Calculated properties

Formula & Space group & Theory & Result \\
\hline
La$_2$Ni$_4$GaAs$_3$ & No. 115 & DFT (r2SCAN) & As 4p-band center vs. E$_F$ (occupied states) -4.05 eV \\
Ca$_2$InBiSb & No. 11 & r²SCAN+rVV10 & Bi 6p-band center vs. E$_F$ (occupied states) -2.26 eV; Sb 5s orbital occupancy per atom 1.7; Sb 5s-band center vs. E$_F$ (occupied states) -9.48 eV; Sb 5p orbital occupancy per atom 4.6; Sb 5p-band center vs. E$_F$ (occupied states) -2.37 eV \\